First-principles data

Bi4Ba6O (P4/mnc, No. 128) / r2SCAN+rVV10 / calculated E_gap: 0.17 eV
Zr4ON (I4_1md, No. 109) / r2SCAN / calculated E_gap: 0.00 eV
Ir3CoK4S8 (R-3m, No. 166) / HSE06 / calculated E_gap: 1.94 eV
TiZrV2N4 (Cmmm, No. 65) / vdW-DF-C09 (remark: not the ground state; doubtful) / calculated E_gap: 0.00 eV